Q: What does r2SCAN+rVV10 give for RbLaNb<sub>6</sub>Cl<sub>18</sub> (rubidium lanthanum niobium chloride) (R3)?
A: The mean Bader basin volume V<sub>Bader</sub> of Rb is 27.5 Å³, the mean Bader basin volume V<sub>Bader</sub> of La is 20.8 Å³, the mean Bader basin volume V<sub>Bader</sub> of Nb is 13.7 Å³ and the mean Bader basin volume V<sub>Bader</sub> of Cl is 27.8 Å³.

Q: What does DFT-r2SCAN give for K<sub>2</sub>PbP<sub>4</sub>O<sub>12</sub> (I-4)?
A: The mean Bader basin volume V<sub>Bader</sub> of K is 19.7 Å³, the mean Bader basin volume V<sub>Bader</sub> of Pb is 20.3 Å³, the mean Bader basin volume V<sub>Bader</sub> of P is 2.9 Å³ and the mean Bader basin volume V<sub>Bader</sub> of O is 16.5 Å³.

Task: estimate the DFT-r2SCAN result for EuC2 (I4/mmm).
Answer: mean Bader basin volume V<sub>Bader</sub> of Eu 18.3 Å³ and mean Bader basin volume V<sub>Bader</sub> of C 15.9 Å³

Q: What does DFT-r2SCAN give for La<sub>3</sub>ZnGe (lanthanum zinc germanide) (P-1)?
A: The mean Bader basin volume V<sub>Bader</sub> of La is 29.4 Å³, the mean Bader basin volume V<sub>Bader</sub> of Zn is 27.3 Å³ and the mean Bader basin volume V<sub>Bader</sub> of Ge is 34.0 Å³.

Task: estimate the DFT-r2SCAN result for Zr2RhAl (Amm2).
Answer: mean Bader basin volume V<sub>Bader</sub> of Zr 15.9 Å³, mean Bader basin volume V<sub>Bader</sub> of Rh 25.5 Å³ and mean Bader basin volume V<sub>Bader</sub> of Al 18.5 Å³

Task: estimate the DFT-r2SCAN result for thortveitite (Sc<sub>2</sub>Si<sub>2</sub>O<sub>7</sub>).
Answer: mean Bader basin volume V<sub>Bader</sub> of Sc 8.8 Å³, mean Bader basin volume V<sub>Bader</sub> of Si 2.7 Å³ and mean Bader basin volume V<sub>Bader</sub> of O 14.8 Å³

Q: What does DFT-r2SCAN give for CaBe2Ge2-type Ir₂Si₂Tb?
A: The mean Bader basin volume V<sub>Bader</sub> of Tb is 15.6 Å³, the mean Bader basin volume V<sub>Bader</sub> of Ir is 23.3 Å³ and the mean Bader basin volume V<sub>Bader</sub> of Si is 10.3 Å³.

Q: What does r2SCAN+rVV10 give for BiMgInBr<sub>6</sub> (bismuth magnesium indium bromide) (P-31c)?
A: The mean Bader basin volume V<sub>Bader</sub> of Bi is 22.1 Å³, the mean Bader basin volume V<sub>Bader</sub> of Mg is 6.0 Å³, the mean Bader basin volume V<sub>Bader</sub> of In is 31.2 Å³ and the mean Bader basin volume V<sub>Bader</sub> of Br is 40.1 Å³.

Q: What does DFT-r2SCAN give for LiRaRhF6 (P312)?
A: The mean Bader basin volume V<sub>Bader</sub> of Li is 3.1 Å³, the mean Bader basin volume V<sub>Bader</sub> of Ra is 30.3 Å³, the mean Bader basin volume V<sub>Bader</sub> of Rh is 12.1 Å³ and the mean Bader basin volume V<sub>Bader</sub> of F is 15.7 Å³.

Task: estimate the r2SCAN+rVV10 result for SrZnSb2 (I4/mmm).
Answer: mean Bader basin volume V<sub>Bader</sub> of Sr 20.1 Å³, mean Bader basin volume V<sub>Bader</sub> of Zn 16.8 Å³ and mean Bader basin volume V<sub>Bader</sub> of Sb 36.4 Å³

Q: What does DFT-r2SCAN give for ordered Hg<sub>0.5</sub>Zn<sub>0.5</sub>S (P-4m2)?
A: The mean Bader basin volume V<sub>Bader</sub> of Hg is 24.4 Å³, the mean Bader basin volume V<sub>Bader</sub> of Zn is 13.5 Å³ and the mean Bader basin volume V<sub>Bader</sub> of S is 26.1 Å³.

Q: What does DFT-r2SCAN give for NaBaIrF6 (P312)?
A: The mean Bader basin volume V<sub>Bader</sub> of Na is 7.9 Å³, the mean Bader basin volume V<sub>Bader</sub> of Ba is 26.6 Å³, the mean Bader basin volume V<sub>Bader</sub> of Ir is 14.2 Å³ and the mean Bader basin volume V<sub>Bader</sub> of F is 16.5 Å³.

Task: estimate the DFT-r2SCAN result for intermetallic Sr<sub>2</sub>Cu<sub>3</sub>ZnGa<sub>4</sub> (P-4m2).
Answer: mean Bader basin volume V<sub>Bader</sub> of Sr 18.4 Å³, mean Bader basin volume V<sub>Bader</sub> of Cu 18.4 Å³, mean Bader basin volume V<sub>Bader</sub> of Zn 17.9 Å³ and mean Bader basin volume V<sub>Bader</sub> of Ga 20.1 Å³

Q: What does DFT-r2SCAN give for Ni13Ga5 (C2/m)?
A: The mean Bader basin volume V<sub>Bader</sub> of Ni is 11.2 Å³ and the mean Bader basin volume V<sub>Bader</sub> of Ga is 11.2 Å³.

Task: estimate the DFT-r2SCAN result for ZrF4 (I41/amd).
Answer: mean Bader basin volume V<sub>Bader</sub> of Zr 9.3 Å³ and mean Bader basin volume V<sub>Bader</sub> of F 12.8 Å³

Q: What does DFT-r2SCAN give for Ta3MnFe2 (Cmmm)?
A: The mean Bader basin volume V<sub>Bader</sub> of Ta is 14.6 Å³, the mean Bader basin volume V<sub>Bader</sub> of Mn is 13.9 Å³ and the mean Bader basin volume V<sub>Bader</sub> of Fe is 13.9 Å³.